{"formula": "ZrNbTi2N4", "sg": "Pmm2", "xc": "DFT (PBEsol)", "atomic volume [Å3/atom]": 10.2}
{"formula": "Rb2Pm2PaS6", "sg": "#12", "xc": "r2SCAN+rVV10", "remark": "4f levels left out", "distance to the convex hull [meV per atom]": 17, "mass density [g/cm3]": 4.33, "total magnetic moment without the 4f contribution [μB per formula unit]": 1, "energy of formation including the spin-orbit interaction [eV atom⁻¹]": -2.057}